Simulation summary

According to r2SCAN+rVV10, Hf(0001) [P63/mmc] deposited on InVO4(010) [Cmcm] has a shortest interatomic distance across the interface of 2.05 Å and an interfacial dipole of -1.80 eV.